compound, symmetry, case, functional, result
LaNi₂Ge₂ (lanthanum nickel germanide), I4/mmm, "(001) surface plane, top layer La, then Ge and, on the other side, top layer Ge, then 2 Ni", r²SCAN, averaged surface energy E_surf 1.30 J/m²; average tensile surface stress (τ11 + τ22)/2 0.4 N/m
intermetallic Ho₂Au₂Sn(100) slab, P4₂/mnm, "top layer 2 Sn, then 2 Au and, on the other side, top layer 2 Au, then Ho", r²SCAN, averaged surface energy E_surf 1.15 J/m²; average tensile surface stress (τ11 + τ22)/2 1.9 N/m
ordered GaSb₀.₇₅As₀.₂₅(110) slab, P4̄3m, "top layer Ga₂Sb₂, then Ga₂SbAs and, on the other side, top layer Ga₂SbAs, then Ga₂Sb₂", r²SCAN+rVV10, averaged surface energy E_surf 0.69 J/m²; average tensile surface stress (τ11 + τ22)/2 0.5 N/m
SrMoSiO₅(111̄) slab, C2/c, "top layer Sr, then O and, on the other side, top layer O, then Mo", r²SCAN+U, averaged surface energy E_surf 1.23 J/m²; bulk CBM minus lowest unoccupied surface-state energy 0.25 eV; average tensile surface stress (τ11 + τ22)/2 0.2 N/m
Y5MgZn4, P4/mmm, "(100) surface, ending in 2 Zn (out of MgZn4) over 5 Y and, on the other side, ending in MgZn2 (out of MgZn4) over 5 Y", r²SCAN, averaged surface energy E_surf 1.34 J/m²; average tensile surface stress (τ11 + τ22)/2 0.8 N/m
Sc₃CuO (scandium copper oxide), Cmcm, "(010) surface plane, top layer half a plane of Sc, then 2 O and, on the other side, top layer half a plane of Sc, then 2 Sc", r²SCAN, averaged surface energy E_surf 1.47 J/m²; average tensile surface stress (τ11 + τ22)/2 0.1 N/m
intermetallic SrNiSn₃(101) slab, I4mm, "top layer half a plane of Sr, then Sn and Ni and, on the other side, top layer half a plane of Sr, then Sn and Sn", r²SCAN, averaged surface energy E_surf 0.72 J/m²; average tensile surface stress (τ11 + τ22)/2 1.3 N/m
WMo3, R-3m, "(11-20) surface, ending in 2 Mo over WMo and, on the other side, ending in WMo over 2 Mo", r²SCAN, averaged surface energy E_surf 3.15 J/m²; average tensile surface stress (τ11 + τ22)/2 3.3 N/m